crystal	functional	remark	valence offset (film less substrate) [eV]	conduction offset (film less substrate) [eV]
F-43m GaAs(110) on Fm-3m Rb2SnCl6(110)	r2SCAN+rVV10 with HSE06 band edges	-	3.02	0.55
Sr₃SiO₅ (110) (P4/ncc)/SrCO₃ (101) (Pnma) heterostructure	r2SCAN+rVV10 with HSE06 band edges	-	3.02	2.23
PbSe (110) (Fm-3m)/Sr₂GeSe₄ (100) (Ama2) heterostructure	r2SCAN+rVV10 with HSE06 band edges	-	1.40	-0.919
Cu₂WS₄ (001) (I-42m)/BaCO₃ (101) (Pnma) heterostructure	r2SCAN+rVV10 with HSE06 band edges	-	0.19	-3.77
WS₂ (0001) (P6₃/mmc)/NaInSe₂ (11-20) (R-3m) heterostructure	r2SCAN+rVV10 with HSE06 band edges	-	0.270	-0.00769
F-43m AlAs(110) on P-4m2 InGaAs2(112) [zincblende (110)]	r2SCAN+rVV10 with HSE06 band edges	-	-0.801	0.619
ZnSnAs₂ (110) (I-42d)/CuI (110) (F-43m) heterostructure	r2SCAN+rVV10 with dielectric-dependent hybrid r2SCAN band edges	not checked against measurements	0.50	-1.81
BaPdS₂ (010) (Cmcm)/NdOBr (001) (P4/nmm) heterostructure	r2SCAN+rVV10 with HSE06 band edges	4f levels left out	3.40	-0.89
MoS₂ (0001) (R3m)/CuBS₂ (110) (I-42d) heterostructure	r2SCAN+rVV10 with HSE06 band edges	-	0.34	-0.98
MgF₂ (110) (P4₂/mnm)/InVO₄ (010) (Cmcm) heterostructure	r2SCAN+rVV10 with HSE06 band edges	-	-0.32	4.66
SrO (100) (Fm-3m)/InP (100) (F-43m) heterostructure	r2SCAN+rVV10 with HSE06 band edges	-	-2.11	1.28
R-3c AlF3(0001) on P212121 BaSiO3(001)	r2SCAN+rVV10 with HSE06 band edges	-	-4.61	-0.32